DFT results

Compound  Symmetry  System  Method  Atomic volume [Å^3/atom]
cerium disilicide (CeSi<sub>2</sub>)  I4<sub>1</sub>/amd  -  DFT-PBEsol  19.2
V<sub>2</sub>CAsP  P2/m  -  HSE06+D3(BJ)  11.5
YbNaFr<sub>2</sub>I<sub>6</sub>  Fm-3m  -  r²SCAN+rVV10  44.2
CsK2BP2  C2/c  -  r²SCAN+rVV10  31.1
PbCuLa  P6<sub>3</sub>mc  +0.75% biaxial strain in the (10-10) plane  DFT-r2SCAN  25.7
Hf4AgSi4  C2/m  -  DFT-r2SCAN  17.0
CdZnAlIn3O8  R3m  -  DFT (LDA)  12.2
Ni<sub>2</sub>Mo<sub>3</sub>Nb<sub>4</sub>  P-3m1  -0.75% uniaxial strain along [1-100]  HISS  15.4
MgSiF6  Fm-3m  -  DFT (LDA)  11.8
ZnMg<sub>4</sub>S<sub>5</sub>  R3m  -  SevenNet-l3i5 (machine-learned potential)  22.5
MAX-phase GaTi<sub>2</sub>N  -  -  vdW-DF3-opt2  12.8
Pt<sub>6</sub>PdLi  Fm-3m  -  DFT-r2SCAN  14.7
Cu2CdGeTe2Se2  Fmm2  -  DFT-PBEsol  25.2
TaSnS<sub>3</sub>  P1  -  r²SCAN+rVV10  20.9
Na9Ir8O24  R-3  -  DFT-r2SCAN  12.4
C<sub>30</sub>H<sub>20</sub>OTe  P-1  -  r²SCAN+D3(BJ)  10.0